Calculated properties

Zn10SeSTe8 [C222] by PET-OMat-S (machine-learned potential) → volume of the unit cell 1116 Å³, number of formula units Z 2, volume per atom 27.91 Å³
LuRh3B [Pm-3m] by r²SCAN+rVV10 → volume of the unit cell (5 atoms) 70.35 Å³
CrCo2Ge [P4/mmm] by DFT (PBEsol) → volume of the unit cell 45.52 Å³, number of formula units Z 1, volume per atom 11.38 Å³
tetragonal CaFePdGe2 [No. 119] by HSE06 hybrid DFT (remark: not the ground state) → volume of the unit cell 185.2 Å³, number of atoms in the cell 10, volume per atom 18.52 Å³
FeNi [Pmmn] by DFT (PBEsol) → volume of the unit cell 43.17 Å³, number of atoms in the cell 4
tetragonal PbSiO4 [No. 141] by r2SCAN meta-GGA → volume of the unit cell 278.6 Å³, number of atoms in the cell 24, volume per atom 11.61 Å³
monoclinic Bi(SO4)(OH) [No. 14] by r2SCAN meta-GGA → volume of the unit cell 372.5 Å³, number of atoms in the cell 32
tetragonal NaCu2Se2 [No. 84] by r²SCAN+rVV10 → volume of the unit cell 212.5 Å³, number of formula units Z 2
orthorhombic C10H10Cl6N2Pt [No. 72] by r²SCAN+rVV10 → volume of the unit cell (116 atoms) 1428 Å³
trigonal Ga3AlN3P [No. 156] by PET-MAD-S 1.6 (machine-learned potential) → volume of the unit cell (Z = 2) 207.8 Å³
tetragonal Ca2LuPt7P3 [No. 119] by HSE06 hybrid DFT → volume of the unit cell 449.4 Å³, number of atoms in the cell 26
Ta2MoReSe2 [P4mm] by DFT (PBE) → volume of the unit cell (Z = 1) 114.5 Å³
P2S3 [P21/c] by r²SCAN+D3(BJ)-ATM → volume of the unit cell (20 atoms) 457.8 Å³
orthorhombic PtCo4Ni3 [No. 25] by PET-OMat-S (machine-learned potential) → volume of the unit cell (Z = 1) 92.01 Å³
orthorhombic Be4MoO3N2 [No. 31] by r2SCAN meta-GGA → volume of the unit cell 157.4 Å³, number of formula units Z 2, volume per atom 7.870 Å³
tetragonal Nb7Mo [No. 123] by DFT (PBEsol) → volume of the unit cell (8 atoms) 137.4 Å³, volume per atom 17.18 Å³
rhombohedral NbRhCoNi3 [No. 160] by PET-OMat-S (machine-learned potential) (remark: not the ground state) → volume of the unit cell (hexagonal axes) 221.8 Å³, number of atoms in the cell 18
MnNbAsO2 [Ama2] by r2SCAN meta-GGA → volume of the unit cell 308.2 Å³, number of formula units Z 4, volume per atom 15.41 Å³
hexagonal SrIn2 [No. 191] by PET-MAD-S 1.6 (machine-learned potential) → volume of the unit cell (Z = 1) 94.73 Å³, volume per atom 31.58 Å³
NiPtCuZn [F-43m] by r2SCAN meta-GGA → volume of the unit cell (16 atoms) 201.4 Å³, volume per atom 12.59 Å³
monoclinic Ta3Hf2ZrSb2 [No. 6] by DFT (PBE) → volume of the unit cell (Z = 1) 160.9 Å³
orthorhombic Y2Hf3TiIr4 [No. 21] by DFT (PBEsol) → volume of the unit cell (20 atoms) 412.2 Å³
MgHg3Se4 [P-43m] by r²SCAN+rVV10 → volume of the unit cell 225.8 Å³, number of formula units Z 1
rhombohedral Cu3TaTe3S [No. 160] by r²SCAN+rVV10 → volume of the unit cell (hexagonal axes, 24 atoms) 584.9 Å³